At the r²SCAN level, hexagonal Y4C2TeSe (No. 187) shows a Bader partial charge averaged over Y sites of 1.83 e, a Bader partial charge averaged over C sites of -2.31 e, a Bader partial charge averaged over Te sites of -1.30 e and a Bader partial charge averaged over Se sites of -1.42 e.

According to r²SCAN, orthorhombic PtAuIn (No. 26) has a Bader partial charge averaged over Pt sites of -0.58 e, a Bader partial charge averaged over Au sites of -0.36 e and a Bader partial charge averaged over In sites of 0.93 e.

According to r²SCAN+rVV10, Rb2HfS4 (Pbca) has a Bader partial charge averaged over Rb sites of 0.82 e, a Bader partial charge averaged over Hf sites of 2.21 e and a Bader partial charge averaged over S sites of -0.97 e.

At the r²SCAN level, Sc5Sn3 (P63/mcm) shows a Bader partial charge averaged over Sc sites of 1.31 e and a Bader partial charge averaged over Sn sites of -2.18 e.